PET-OMAD-S (machine-learned potential) gives Na2InAlSe4 (space group I-4) a volume of the unit cell of 444.3 Å³ and a number of formula units Z of 2.